Calculated properties

r2SCAN predicts that Co3CrMn4 (P4/mmm) has a Cr-3d N(E_F) per eV per Cr atom of 0.47, a Mn-3d N(E_F) per eV per Mn atom of 0.44 and a Co-3d N(E_F) per eV per Co atom of 0.53.

r2SCAN predicts that FeCo7Rh2 (P-1) has a Fe-3d N(E_F) per eV per Fe atom of 0.46, a Co-3d N(E_F) per eV per Co atom of 0.67 and a Rh-4d N(E_F) per eV per Rh atom of 0.56.

r2SCAN predicts that EuPb2Pd (Cmcm) has a Eu-5d N(E_F) per eV per Eu atom of 0.38, a Eu-4f N(E_F) per eV per Eu atom of 0.43, a Pd-4d N(E_F) per eV per Pd atom of 0.17, a Pb-6s N(E_F) per eV per Pb atom of 0.050 and a Pb-6p N(E_F) per eV per Pb atom of 0.32.

r²SCAN+rVV10 predicts that GaTe4Y5 (I4/m) has an Y-4d N(E_F) per eV per Y atom of 0.58, a Ga-4s N(E_F) per eV per Ga atom of 0.004, a Ga-4p N(E_F) per eV per Ga atom of 0.17, a Te-5s N(E_F) per eV per Te atom of 0.004 and a Te-5p N(E_F) per eV per Te atom of 0.063.